| Compound | System | Method | 3rd-order/2nd-order force ratio in percent for thermal displacements with classical statistics | % of heat-carrying phonon scattering from 4ph processes | Coherence contribution to lattice thermal conductivity in percent |
|---|---|---|---|---|---|
| wurtzite-derived GeMgN2 | at 300 K | r2SCAN | 14 | 2 | 0.00 |